When SrLa2O4 (No. 64) is calculated with HSE, the theoretical energy band gap is 4.19 eV. When a CeMnFeB6(110) slab (No. 44) is calculated with r²SCAN, the WF is 3.44 eV. When Mn3Zn (No. 63) is calculated with LDA, by a search for non-collinear orders, the net magnetic moment (non-collinear calculation) is 0.00 μB per formula unit. We ran r²SCAN on EuZnB5O10 (P21/c) and found that its theoretical direct gap Eg^dir is 0.56 eV. We ran r²SCAN+rVV10 on Cu2GaAlTe4 (No. 82) and found that its Vzz at the Ga nucleus is -0.088 ×10²¹ V/m², its ηQ(Ga) is 0.00, its Ga NQCC (absolute value) is 0.366 MHz, its highest pure quadrupole resonance frequency of gallium is 0.183 MHz, its Vzz at the Al nucleus is 0.019 ×10²¹ V/m² and its ηQ(Al) is 0.00. When CaSnF6 (No. 225) is calculated with r²SCAN-L, the mean atomic volume is 18.7 A^3/atom. We ran r²SCAN on HfNiPtIn (No. 216) and found that its imaginary part of the dielectric constant due to interband transitions at 3 eV is 11 and its imaginary part of the dielectric constant due to interband transitions at 5 eV is 13. When Pr5GeSi2 (No. 140) is calculated with r²SCAN, the Vzz at the Ge nucleus is 0.94 ×10²¹ V/m², the ηQ(Ge) is 0.00, the Ge NQCC (absolute value) is 4.47 MHz, the highest pure quadrupole resonance frequency of germanium is 0.745 MHz, the Vzz at the Si nucleus is 2.76 ×10²¹ V/m² and the ηQ(Si) is 0.44. When MgAgAu4Al2 (No. 166) is calculated with r²SCAN, the maximum ρλ over the transport axes is 10.7 ×10⁻¹⁶ Ω m². When CsLiGa2H8 (No. 148) is calculated with HSE, the theoretical energy band gap is 6.14 eV. We ran LDA on the (100) surface of RbNa4I5 (C2/m) (13.4 Å film) and found that its theoretical energy band gap is 3.15 eV. We ran r²SCAN on La2Cu3AuAs4 (No. 115) and found that its imaginary part of the dielectric constant due to interband transitions at 0.5 eV is 32, its imaginary part of the dielectric constant due to interband transitions at 0.75 eV is 23, its imaginary part of the dielectric constant due to interband transitions at 1 eV is 19, its imaginary part of the dielectric constant due to interband transitions at 1.25 eV is 17, its imaginary part of the dielectric constant due to interband transitions at 1.5 eV is 18 and its imaginary part of the dielectric constant due to interband transitions at 2 eV is 23.